formula; symmetry; method; reflectance (450 nm) [%]; reflectance (550 nm) [%]; reflectance (633 nm) [%]; reflectance (650 nm) [%]
PuGa2; P6/mmm; r2SCAN; 52; 50; 51; 51
TiSn; Pnma; r2SCAN; 40; 41; 46; 48
Ag3Au5; Cmmm; r2SCAN; 38; 84; 93; 93
Ca3Ag4Zn4; C2/m; r2SCAN; 74; 76; 78; 78
Zr2BiP; P63/mmc; r2SCAN; 45; 48; 48; 48
Mg3Zn3Al8; Immm; r2SCAN; 83; 82; 80; 79
Zr3Ni; P4/mmm; r2SCAN; 52; 62; 66; 66
Mg2RhPd2Zn5; P4/mbm; r2SCAN; 57; 57; 54; 52